Simulation summary

compound	space group	case	method	work function φ [eV]
La₂Au₃Ga₄Al	P-4m2	(001) surface plane, terminated by a half layer of La over Au	r2SCAN	2.20
Au₂Ag₈In	C2/m	(001) surface plane, 12.5 Å thick film	PBEsol	4.37
Ti₆O₂N	P-31m	(11-21) surface plane	r2SCAN	4.02
FeO(O₂)	Imma	(101) surface plane	r2SCAN	6.45
ordered ScTe₀.₅Se₀.₅	R3m	(01-12) surface plane, terminated by Sc over Se, Sc and Te	r2SCAN	2.80
La₂RhSi₃	P6/mmm	(0001) surface plane, terminated by RhSi₃ over 2 La	r2SCAN	5.15
Zr₂VAl₃	Cmcm	(100) surface plane	r2SCAN	4.55
Sr₂PtI	P2₁/m	(100) surface plane, 12.3 Å thick film	PBEsol	2.28
ZrCr₂	I4₁/amd	(001) surface plane, terminated by Zr over 2 Cr	r2SCAN	3.32
Zr2AlC	R-3m	(11-20) surface, 9.9 Å film	LDA	3.32
Fe₃AlSi₂	P4/mmm	(110) surface plane, ISPIN = 1	r2SCAN	4.84
La₂PtAl	R3m	(11-20) surface plane, 9.1 Å thick film	optPBE-vdW	3.46
Mn₅B₃	I4/mcm	(102) surface plane	r2SCAN	4.37
CaIrGe₂	Immm	(001) surface plane	r2SCAN	2.59
Fe₈Ir	I4/mmm	(100) surface plane	r2SCAN	3.71
Sc₄Rh₂NiGa	R-3m	(10-10) surface plane, 6.5 Å thick film	HSE06	3.31